- NbRhCo2 in P4/mmm, #123: PET-OMAD-S (machine-learned potential) compression modulus 227 GPa
- RbSiAsTe in P63mc: DFT-r2SCAN compression modulus 23 GPa
- LiNbOsSi in F-43m, #216: SevenNet-l3i5+D3(BJ) (machine-learned potential) compression modulus 383 GPa
- Mn2FeB2 in P4/mbm, #127: DFT-r2SCAN compression modulus 222 GPa
- Li3SrCuN2 in Imma, #74: DFT-r2SCAN compression modulus 69 GPa
- Zr3RhPd2 in Cmmm, #65: DFT-r2SCAN compression modulus 152 GPa
- Nb3Mn2Ru in P4/mmm, #123: DFT-r2SCAN compression modulus 239 GPa
- SiTeSe in I212121, #24: r2SCAN+rVV10 compression modulus 24 GPa
- NbNi3Al2 in P4/mmm: DFT-r2SCAN compression modulus 188 GPa
- Sc3Ru2Pt in P-3m1, #164: DFT-r2SCAN compression modulus 157 GPa
- BaZnBi2 in I4/mmm, #139: r2SCAN+rVV10 compression modulus 39 GPa
- ScMg3Ag4 in P4/mmm, #123: DFT-r2SCAN compression modulus 74 GPa
- Hf3VP4 in P3m1, #156: DFT-PBEsol compression modulus 154 GPa
- SrMg4Ag2 in P42/mnm: DFT-r2SCAN compression modulus 44 GPa
- double perovskite Ca3ReO6: DFT-r2SCAN compression modulus 129 GPa
- Ba3Mg4Au4 in Immm, #71: DFT-r2SCAN compression modulus 42 GPa
- C5H5NO3SZn in P21/c, #14: r2SCAN+rVV10 compression modulus 17 GPa
- KBiSe2 in R3m, #160: DFT-PBEsol compression modulus 35 GPa
- MnNb2Te4 in C2/m, #12: DFT-r2SCAN compression modulus 60 GPa
- TaGeSi in P3212, #153: DFT-r2SCAN compression modulus 179 GPa
- MnO2 in Fd-3m: r2SCAN+U compression modulus 112 GPa [lab value: MnO2 (pyrolusite, P42/mnm): bulk modulus 260 GPa (isothermal)]
- KAgF2 in P63/mmc, #194: PET-MAD-S 1.6 (machine-learned potential) compression modulus 51 GPa
- MgSc2O4 in Imma, #74: DFT-HSE06 compression modulus 165 GPa
- KSrGeNbO6 in P4/nmm: DFT-r2SCAN compression modulus 193 GPa